DFT results

[r²SCAN+rVV10] Br₁₃Cs₄La₆Os (P1̄), 189Os nuclear gamma resonance (NGR) spectrum: Os Mössbauer isomer shift with respect to the ¹⁸⁹Ir source = -3.25 mm/s
[r2SCAN] B₄OsTb (Pbam), 189Os nuclear gamma resonance (NGR) spectrum: Os Mössbauer isomer shift with respect to the ¹⁸⁹Ir source = 0.14 mm/s